## Sr<sub>2</sub>RuGa (space group R3m)
HSEsol results
volume of the unit cell (hexagonal axes): 385.0 Å³
number of formula units Z: 3
volume per atom: 32.08 Å³

## NbCrN2 (space group Pmm2)
WC results
unit cell volume (4 atoms): 37.41 Å³

## Na2InGaSe4 (space group Amm2)
MACE-MPA-0 (machine-learned potential) results
conventional cell volume: 471.7 Å³
number of formula units Z: 2

## SrLa<sub>3</sub>Co<sub>2</sub>Ti<sub>2</sub>O<sub>12</sub> (space group C222)
r2SCAN+U results
conventional cell volume (40 atoms): 482.4 Å³

## ZnNiPdF6 (space group P-31c)
r2SCAN+U results
cell volume (18 atoms): 217.4 Å³

## CdMgSSe (space group P3m1)
RPBE results
unit cell volume: 111.4 Å³
number of formula units Z: 1

## Rb<sub>2</sub>SeBr<sub>6</sub> (space group Fm-3m)
r2SCAN+rVV10 results
unit cell volume (Z = 4): 1146 Å³

## strontium metaniobate (SrNb<sub>2</sub>O<sub>6</sub>) (space group R3)
DFT-r2SCAN results
conventional cell volume (hexagonal axes): 373.4 Å³
number of formula units Z: 3

## Mg4SbAs7 (space group P1)
MS2 results
unit cell volume: 333.2 Å³
number of formula units Z: 1

## FePtCo<sub>6</sub> (space group P4/mmm)
RPBE results
cell volume V: 96.80 Å³
number of atoms in the cell: 8

## K4As2Se5 (space group P21/c)
DFT-r2SCAN results
unit cell volume (44 atoms): 1448 Å³

## Rb<sub>2</sub>MgFeH<sub>6</sub> (space group P-3m1)
DFT (LDA) results
cell volume V (Z = 1): 138.0 Å³
volume per atom: 13.80 Å³